At the GGA-PBEsol level, Zn3WN4 (zinc tungsten nitride) (space group I-42m, #121) shows a formation energy per atom of -0.3 eV per atom. At the HSEsol level, tribarium silicate (space group I4/mcm, #140) shows a computed max. energy gap near E_F of 4.893 eV and a computed HOMO-LUMO gap of 4.893 eV. According to r²SCAN+rVV10, Ba2LaSnSe5 (barium lanthanum tin selenide) (space group Cmc2_1, #36) has a mean atoms-in-molecules (AIM) basin volume for Ba of 27.9 Å³, a mean atoms-in-molecules (AIM) basin volume for La of 22.6 Å³, a mean atoms-in-molecules (AIM) basin volume for Sn of 22.0 Å³ and a mean atoms-in-molecules (AIM) basin volume for Se of 36.3 Å³. According to HSE06 + SOC, electrons as charge carriers in ZnSnO2 (zinc tin oxide) (space group C2/m, #12) has a Seebeck coefficient (1e+18 cm⁻³ doping, 900 K) of -615 uV/K, a Seebeck coefficient (1e+19 cm⁻³ doping, 900 K) of -417 uV/K, a Seebeck coefficient (1e+20 cm⁻³ doping, 900 K) of -226 uV/K and a Seebeck coefficient (1e+21 cm⁻³ doping, 900 K) of -84 uV/K. At the r²SCAN level, intermetallic BaMg3Ag2 (space group P6/mmm, #191) shows a mass density of 4.630 g cm⁻³, an average nearest-neighbor distance of 3.033 angstrom, a cell length a of 6.156 angstrom, a unit cell dimension c of 4.655 angstrom and a Ba–neighbour distance averaged over the 18 closest atoms of 3.757 angstrom. According to r²SCAN, Pd23ZnSb12Te12 (space group R3, #146) has a mass density of 8.93 g cm⁻³, a ΔE vs. competing phases of 25 meV/atom, a crystal binding energy relative to isolated atoms of 3.59 eV per atom and a D(E_F) of 0.42 per eV per atom. At the r²SCAN+rVV10 shifted to the HSE06 gap level, C11H13Cl2N3OPt (space group P-1, #2) shows a threshold energy for direct absorption of 1 per micrometer of 3.42 eV, a computed excess of the optical onset over the energy gap of 0.02 eV, a threshold energy for direct absorption of 10 per micrometer of 3.77 eV, a 589 nm absorption coefficient due to k-conserving transitions of 0.00 per μm and a theoretical maximum power conversion efficiency of a 0.5 μm thick solar cell from direct absorption of 1.5 %. At the r²SCAN+rVV10 level, La8Bi5Te (lanthanum bismuth telluride) (space group I-4, #82) shows a mass density of 8.05 g cm⁻³. According to r²SCAN + SOC, electrons as charge carriers in CsHS2O7 (space group P-1, #2) has a (S²σ/τ)_max at T = 300 K of 3.2 ×10¹⁰ W/(m K² s), a (S²σ/τ)_max at T = 600 K of 8.7 ×10¹⁰ W/(m K² s) and a (S²σ/τ)_max at T = 900 K of 15 ×10¹⁰ W/(m K² s). At the r²SCAN+rVV10 level, Gd6CoCl10 (gadolinium cobalt chloride) (space group P-1, #2) shows a bulk modulus divided by modulus of rigidity of 1.79, a longitudinal sound velocity v_L of 2.89 km s⁻¹, a transverse elastic wave velocity v_t of 1.63 km s⁻¹, a mean sound velocity v_m of 1.82 km s⁻¹, a θ_D of 179 K and a minimum phonon thermal conductivity of 0.38 W/m-K. At the r²SCAN level, YNb2Ru2 (space group I4/mmm) shows a volume-specific absorption cross-section σ_abs/V of a small sphere in H₂O (400–700 nm) of 9.6 μm²/μm³ and a volume-specific absorption cross-section σ_abs/V of a small sphere in H₂O (700–1350 nm) of 6.0 μm²/μm³. At the HSE level, Na2TlPSe4 (space group I-42m, #121) (at 4 GPa) shows a computed minimum direct band gap of 2.802 eV. At the r²SCAN+rVV10 level, P2Te4O13 (space group P21/c) shows a formation energy relative to the convex hull of 0.0 meV/atom, a crystal binding energy relative to isolated atoms of 4.45 eV per atom, a mass density of 4.99 g cm⁻³ and an E_form (SOC) of -1.583 eV per atom. Experimentally, it has a density of 4.9 g/cm³ (measured density). Experimentally, Te8O10(PO4)4 (phase not stated) has a formation enthalpy of -5844 kJ/mol (298 K). At the r²SCAN level, Ti6C3ON2 (space group C2/m, #12) shows a compression modulus of 268 GPa. According to r²SCAN, body-centered cubic radium (remark: metallic, and in good metals electrons carry most of the heat) has a bulk modulus divided by modulus of rigidity of 1.47, a longitudinal sound velocity v_L of 1.66 km s⁻¹, a transverse elastic wave velocity v_t of 0.99 km s⁻¹, a mean sound velocity v_m of 1.10 km s⁻¹, a θ_D of 78 K and a minimum phonon thermal conductivity of 0.12 W/m-K. At the r²SCAN level, intermetallic SrPd2In5 (space group Immm, #71) shows a phonon energy at 50% accumulation of the 77 K electrical resistivity of 8.7 meV.